compound & symmetry & functional & result \\
\hline
BaUO$_{2}$(PO$_{4}$)F & P2$_{1}$/c & r2SCAN & average phonon frequency of the Ba atoms 87 cm-1; average phonon frequency of the U atoms 148 cm-1; average phonon frequency of the P atoms 635 cm-1; average phonon frequency of the O atoms 462 cm-1; average phonon frequency of the F atoms 255 cm-1 \\
CaAg$_{2}$MgF$_{6}$ & P2$_{1}$/c & r2SCAN & average phonon frequency of the Ag atoms 80 cm-1; average phonon frequency of the Ca atoms 242 cm-1; average phonon frequency of the Mg atoms 345 cm-1; average phonon frequency of the F atoms 251 cm-1 \\